Th3P4-type Th3Sb4 | r2SCAN | cell volume: 848.4 Å³ | number of formula units Z: 4 | volume per atom: 30.30 Å³